{"compound": "orthorhombic GaAlS2Se", "space_group": "Cmc21", "method": "r2SCAN+D3(BJ)", "unit-cell volume (20 atoms) [Å³]": 418.8}
{"compound": "trigonal Al5GaP6", "space_group": "P31m", "method": "GFN1-xTB (tight binding)", "unit-cell volume (Z = 1) [Å³]": 259.3}
{"compound": "orthorhombic ZrGeSi2O8", "space_group": "Imm2", "method": "GGA-PBEsol", "unit-cell volume (24 atoms) [Å³]": 229.2}
{"compound": "monoclinic Ga2SbSe", "space_group": "C2/m", "method": "r2SCAN meta-GGA", "unit-cell volume [Å³]": 176.8, "number of formula units Z": 2}
{"compound": "cubic TiRhP", "space_group": "F-43m", "method": "MS2", "unit-cell volume [Å³]": 188.5, "number of formula units Z": 4}
{"compound": "half-Heusler TiNiSi", "method": "SCAN", "unit-cell volume (Z = 4) [Å³]": 169.0}
{"compound": "Li2Pb2PSb", "space_group": "R3m", "method": "DFT-LDA", "unit-cell volume (hexagonal axes, 18 atoms) [Å³]": 461.0}
{"compound": "cubic Co3MnN4", "space_group": "P-43m", "method": "r2SCAN meta-GGA", "unit-cell volume [Å³]": 76.56, "number of formula units Z": 1}
{"compound": "K4PtNi", "space_group": "R-3m", "method": "PET-OMat-S (machine-learned potential)", "unit-cell volume (hexagonal axes) [Å³]": 691.5, "number of atoms in the cell": 18}
{"compound": "BaAg2Sn", "space_group": "R-3m", "method": "rev-vdW-DF2", "unit-cell volume (hexagonal axes) [Å³]": 349.2, "number of formula units Z": 3, "volume per atom [Å³]": 29.10}
{"compound": "Sr2Ag5Cd5", "space_group": "P-6m2", "method": "GGA-PBE", "unit-cell volume [Å³]": 288.0, "number of formula units Z": 1, "volume per atom [Å³]": 24.00}
{"compound": "cubic Sc2La", "space_group": "Fd-3m", "method": "GGA-PBE", "unit-cell volume (Z = 8) [Å³]": 733.9}